DFT results

With r2SCAN+SOC, we obtain for Cd1 F6 Rb2 in Fm-3m (remark: doubtful: a missing or small moment may come from starting with too little spin, or none) a density of states within about 0.2 eV of the Fermi level of 0.979 states/eV per atom.

Calculations on O6 Ru1 Sr2 Ti1 in I4/m with r2SCAN meta-GGA yield a states at the Fermi level per eV per atom of its element (Sr 4d) of 0.022, a states at the Fermi level per eV per atom of its element (Ti 3d) of 0.17, a states at the Fermi level per eV per atom of its element (Ru 4d) of 1.23 and a states at the Fermi level per eV per atom of its element (O 2p) of 0.086.

With MN12-SX, we obtain for Mg2 S1 Se1 in R-3m (-3% biaxial strain in the (0001) plane, other dimensions held) a calculated band gap of 3.36 eV.

Calculations on a (013)-oriented Bi4 Cu3 Li1 O32 W8 surface in P-1 with r2SCAN meta-GGA yield a surface energy of 0.48 J/m2.

Calculations on Au4 Ca2 Ga1 In2 Zn1 in C222 (on the lattice of Ba2Au4ZnGaIn2) with r2SCAN meta-GGA yield a lowest optical phonon at the zone centre (negative if imaginary) of 25.39 cm⁻¹.

With r2SCAN meta-GGA, we obtain for Li1 O6 Pt1 Sr3 in R-3c a sizes of spin moments (with spin-orbit coupling, Pt) of 0.19 μB and a net spin moment (with spin-orbit coupling) of 0.56 μB per formula unit.

With r2SCAN+rVV10, we obtain for Co1 Cu1 Mn1 Te3 in P2<sub>1</sub>/m a calculated layer band gap of 0.00 eV.

Calculations on ZrTi2Si3 in I4/mmm with SevenNet-l3i5 (machine-learned potential) yield an elastic constant C44 of 36.83 GPa, a Poisson's ratio (Hill average) of 0.330, a longitudinal speed of sound in a polycrystal of 6.410 km/s, a transverse speed of sound in a polycrystal of 3.232 km/s and an elastic Debye temperature of 415.6 K.

Calculations on Ba1 Br1 H1 O1 in P3m1 with GGA-PBEsol yield a volume of 21.1 Å³/atom.

Calculations on O6 Sc1 Sr2 W1 in R-3 with r2SCAN+U yield a bulk over shear modulus of 3.44, a longitudinal sound speed of 6.00 km/s, a transverse sound speed of 2.75 km/s, a mean sound speed of 3.09 km/s, a Debye temperature of 392 K and a minimum lattice thermal conductivity of 1.2 W/(m K).

Calculations on O6 Pd2 Zr1 in P-31m with r2SCAN meta-GGA yield an energy above hull of 53 meV/atom, a cohesive energy of 4.93 eV/atom and a density of 6.53 g/cm³.

Calculations on Nb1 Pd6 Pt2 in C2/m with r2SCAN meta-GGA yield an elastic constant (C44) of 103 GPa, an elastic constant (C55) of 98.0 GPa, an elastic constant (C66) of 108 GPa, an elastic constant (C15) of -2.9 GPa, an elastic constant (C25) of 0.0 GPa and an elastic constant (C35) of -0.9 GPa.

With r2SCAN meta-GGA, we obtain for froodite (PdBi<sub>2</sub>) a states at the Fermi level per eV per atom of its element (Pd 4d) of 0.18, a states at the Fermi level per eV per atom of its element (Bi 6s) of 0.031 and a states at the Fermi level per eV per atom of its element (Bi 6p) of 0.39.

With r2SCAN+rVV10, against HSE06's band edges, we obtain for interstitial H in W2Se3S in P63/mmc a defect's donor level, below the conduction-band bottom of 0.44 eV, a defect's acceptor level, above the valence-band top of 1.42 eV and a defect's deepest level, from the nearer band edge of 0.44 eV.

Calculations on N1 S4 Y5 in I4/mmm with r2SCAN meta-GGA yield a volume of 20.0 Å³/atom.

With r2SCAN+rVV10 with HSE06 band edges, we obtain for Sr<sub>2</sub>ZnN<sub>2</sub>(001) [I4/mmm] deposited on Sr<sub>3</sub>BiN(100) [Pm-3m] a conduction offset (film less substrate) of 0.58 eV.